Computed values

With AMSET without the carriers' screening of phonons (r2SCAN's bands fitted to HSE06's, with spin-orbit coupling), we obtain for CdZnSbAs [P212121] (temperature: 600, bands: hse06, carriers: holes, doping: 19) an AMSET-calculated hole mobility μh at 600 K of 155 cm2/V·s, an AMSET hole mobility along the second-best axis at 600 K of 178 cm2/V·s, a relative contribution of polar optical phonons to hole scattering in the pure crystal at 600 K of 98 %, a μp from AMSET at 600 K and 10¹⁹ holes/cm³ of 126 cm2/V·s and an AMSET-predicted p-type electrical conductivity at a carrier density of 10¹⁹ cm⁻³ and T = 600 K of 202 S/cm.